DFT results

At the BEEF-vdW level, trigonal HfZrO in P3m1, trigonal shows a cell volume V of 47.81 Å³, a number of formula units Z of 1 and a volume per atom of 15.94 Å³.